DFT results

r2SCAN+U+rVV10 predicts that Ti2SeBr4 (Imm2, No. 44) has a magnetic moment of 0.00 μB/atom. r2SCAN+rVV10 gives CsInGeTe4 (C2, No. 5) a magnetic moment of 0.00 μB/atom. DFT-PBE predicts that Ca2NiMnO6 (P2_1/c, No. 14) has a magnetic moment of 0.30 μB/atom. DFT-HSE06 gives Lu2O2(SeO4) (C2/c, No. 15) a magnetic moment of 0.00 μB/atom. r2SCAN+U predicts that Ca4Fe2O7 (C2/m, No. 12) has a magnetic moment of 0.00 μB/atom. DFT-PBE gives CsRhSb (P4/nmm) a magnetic moment of 0.00 μB/atom. DFT-PBEsol gives HfTc2Al (Fm-3m, No. 225) a magnetic moment of 0.00 μB/atom. DFT-r2SCAN predicts that Ce2Co3Si5 (Ibam) (remark: the magnetic order is undecided) has a magnetic moment of 0.00 μB/atom. DFT-r2SCAN gives Ca2SbO3(OH)3 (P6_3cm, No. 185) a magnetic moment of 0.00 μB/atom. DFT-r2SCAN predicts that KLa2CuTe4 (P2/m, No. 10) has a magnetic moment of 0.00 μB/atom. DFT-r2SCAN predicts that AgTcO(PO4) (Pna21) has a magnetic moment of 0.38 μB/atom. r2SCAN+rVV10 gives Sr2Ge2SeS3 (P2_1, No. 4) a magnetic moment of 0.00 μB/atom. DFT-r2SCAN predicts that K5NaP2 (P-6m2, No. 187) has a magnetic moment of 0.00 μB/atom. DFT-PBEsol predicts that SrZnGeO4 (I-4, No. 82) has a magnetic moment of 0.00 μB/atom. DFT-r2SCAN predicts that Sr2BiNbO6 (Pc, No. 7) has a magnetic moment of 0.00 μB/atom. DFT-r2SCAN gives YZn3P3 (R3m, No. 160) a magnetic moment of 0.00 μB/atom.